{"formula": "BaNiZnF6", "sg": "P312", "xc": "r²SCAN+rVV10", "remark": "another spin order may be lower", "magnetic moment [μB/formula unit]": 2.00}
{"formula": "MnTe7Se8O32", "sg": "P1", "xc": "DFT-r2SCAN", "remark": "the magnetic order is undecided", "net moment [μB/formula unit]": 3.00}
{"formula": "GdLuNi4Al10", "sg": "C2/m", "xc": "DFT-PBEsol", "remark": "another spin order may be lower", "magnetic moment per formula unit [μB]": 7.03}
{"formula": "Ta5Co", "sg": "P2/m", "xc": "SCAN+rVV10", "remark": "another spin order may be lower", "net moment [μB/formula unit]": 0.93}
{"formula": "orthoferrite ytterbium ferrite", "sg": "Pnma", "xc": "BLYP", "remark": "in its own antiferromagnetic order", "total magnetic moment [μB per formula unit]": 0.00}
{"formula": "InFeIr2", "sg": "Pm-3m", "xc": "DFT-PBEsol", "remark": "another spin order may be lower", "net magnetic moment [μB/formula unit]": 4.18}
{"formula": "Ti3VO6", "sg": "Cmmm", "xc": "PBE+U", "total magnetic moment per formula unit [μB]": 0.00}
{"formula": "half-Heusler ScRhTe", "xc": "DFT-r2SCAN", "net moment [μB/formula unit]": 0.00}
{"formula": "Co2Pd2Fe3", "sg": "I4mm", "xc": "DFT-HSE06", "remark": "another spin order may be lower", "total spin moment per formula unit [μB]": 13.94}
{"formula": "HfTe4", "sg": "P2_1/m", "xc": "r²SCAN+D4", "net magnetic moment [μB per formula unit]": 0.00}
{"formula": "CaCe2NdAl3SiO12", "sg": "C2/c", "xc": "r²SCAN+U", "remark": "4f moments left out; the magnetic order is undecided", "magnetic moment [μB/formula unit]": 2.0}
{"formula": "Ba8Zr7VO24", "sg": "I4/mmm", "xc": "r²SCAN0", "remark": "the magnetic order is undecided", "magnetic moment per formula unit [μB]": 0.00}